Computed values

r²SCAN+rVV10 gives Bi2SnS4 (C2/m) a theoretical derivative of the smallest direct gap with respect to ln V of 0.74 eV and a bulk modulus B of 42.0 GPa.